DFT results

crystal  symmetry  theory  result
Zr2BS MAX phase  -  r2SCAN  energy above the hull (EAH) 0.0 meV atom⁻¹; cohesive energy 6.51 eV atom⁻¹; D(E_F) 0.40 per eV per atom; bare Sommerfeld coefficient 3.76 mJ/(mol K²); density ρ 5.65 g/cm³
tetragonal LaRuIrB2  I-4m2, no. 119  r2SCAN  energy above the hull (EAH) 36 meV atom⁻¹; cohesive energy 6.63 eV atom⁻¹; D(E_F) 0.21 per eV per atom; bare Sommerfeld coefficient 2.45 mJ/(mol K²); density ρ 9.53 g/cm³; formation energy with SOC -0.681 eV atom⁻¹
orthorhombic LaCo2Cu  Pmmn, no. 59  r2SCAN  energy above the hull (EAH) 121 meV atom⁻¹; cohesive energy 4.29 eV atom⁻¹; D(E_F) 0.48 per eV per atom; bare Sommerfeld coefficient 4.56 mJ/(mol K²); density ρ 7.31 g/cm³
Suzuki-type Li6CoCl8  -  r²SCAN+U  isochoric heat capacity C_V at T = 50 K 76 J/(mol K); isochoric heat capacity C_V at T = 100 K 212 J/(mol K); isochoric heat capacity C_V at T = 200 K 316 J/(mol K); isochoric heat capacity C_V at T = 298 K 346 J/(mol K); isochoric heat capacity C_V at T = 600 K 368 J/(mol K); isochoric heat capacity C_V at T = 1000 K 372 J/(mol K)